We ran DFT-HSE06 on Fr2ScBr5 (space group P4/mmm) and found that its calculated E$_g$^dir is 4.13 eV, its calculated fundamental gap including spin–orbit effects is 4.02 eV and its calculated direct band gap with SOC is 4.11 eV.
When Na$_2$LiPaS$_4$ (space group No. 10) is calculated with DFT-HSE06, the calculated E$_g$^dir is 2.80 eV, the calculated fundamental gap including spin–orbit effects is 2.64 eV and the calculated direct band gap with SOC is 2.66 eV.
We ran DFT-r2SCAN on LiScZrS4 (space group Imma) and found that its calculated E$_g$^dir is 1.40 eV.
When Ca$_2$BAsN$_4$ (space group No. 82) is calculated with DFT-HSE06, the calculated E$_g$^dir is 4.80 eV.
We ran DFT-HSE06 on MgTeO3·6H2O (space group R3) and found that its calculated E$_g$^dir is 5.88 eV, its calculated fundamental gap including spin–orbit effects is 5.69 eV and its calculated direct band gap with SOC is 5.73 eV.
We ran DFT-HSE06 on Cs$_2$SrEuBi$_2$ (space group No. 115) and found that its calculated E$_g$^dir is 1.35 eV.
We ran DFT-HSE06 on Cs$_3$RbOCl$_2$ (space group No. 71) and found that its calculated E$_g$^dir is 1.69 eV and its calculated fundamental gap including spin–orbit effects is 1.69 eV.
We ran DFT-HSE06 on tetragonal TlCuMnS2 (space group #119) and found that its calculated E$_g$^dir is 2.14 eV and its calculated fundamental gap including spin–orbit effects is 1.93 eV.